crystal & space group & functional & ΔE$_{f}$ [eV atom⁻¹] \\
\hline
BaPdCuIn & R3m, No. 160 & r2SCAN & -0.45 \\
K$_{3}$PaO$_{4}$ & Cmmm, No. 65 & r2SCAN & -2.66 \\